According to DFT-r2SCAN, RbAmO2F2 (space group R-3m) (remark: doubtful: the cells may be in different spin or electronic states, so their differences needn't come from the stated change) has a max. atomic spin moment ms of 3.530 μB.
According to DFT-HSE06, Fe2V2O7 (space group C2/c) has a max. atomic spin moment ms of 3.403 μB.
According to DFT-PBEsol, Sc5MnPd4 (space group P4/mmm) (spins alternating (110) planes) (remark: doubtful) has a max. atomic spin moment ms of 0.772 μB and a total energy relative to the ferromagnetically initialized calculation of 79.07 meV per Mn atom.
At the LAK level, Sr2YFeO6 (space group Fm-3m) shows a max. atomic spin moment ms of 2.751 μB.